Calculated properties

Co2Si (P63/mmc) was studied in MACE-MPA-0 (machine-learned potential), where its unit-cell volume equals 64.89 Å³, its number of formula units Z equals 2 and its volume per atom equals 10.81 Å³. TiMnSe4 (C2/m) was studied in rev-vdW-DF2, where its unit-cell volume (12 atoms) equals 249.6 Å³.